Within hybrid DFT (HSE06), H on O's site in amorphous GeO2 (remark: this method failed its lab check; a learned potential made the glass) is found to have a standard deviation over sites of the transition level above valence band (+1/0) of 0.55 eV, a standard deviation over sites of the transition level above valence band (0/-1) of 0.15 eV and a standard deviation over sites of the transition level above valence band (+1/-1) of 0.27 eV.
An interstitial Ag atom (Ag_i) in non-crystalline Al2O3 was studied in hybrid DFT (HSE06) (remark: this method failed its lab check; a learned potential made the glass), where its standard deviation over sites of the transition level above valence band (+2/+1) equals 0.12 eV, its standard deviation over sites of the transition level above valence band (+1/0) equals 0.43 eV, its standard deviation over sites of the transition level above valence band (0/-1) equals 0.22 eV and its standard deviation over sites of the transition level above valence band (+1/-1) equals 0.28 eV.
An interstitial B atom (B_i) in non-crystalline ZnSnO3 was studied in hybrid DFT (HSE06) (remark: this method failed its lab check; a learned potential made the glass; only 3 of 6 sites gave a value; the carrier often lies away from the defect), where its standard deviation over sites of the transition level above valence band (+3/+1) equals 0.08 eV.
Within hybrid DFT (HSE06), Al vacancy in amorphous Zr2Al2O7 (remark: this method failed its lab check; a learned potential made the glass) is found to have a standard deviation over sites of the transition level above valence band (-1/-2) of 0.44 eV, a standard deviation over sites of the transition level above valence band (-2/-3) of 0.35 eV and a standard deviation over sites of the transition level above valence band (-1/-3) of 0.34 eV.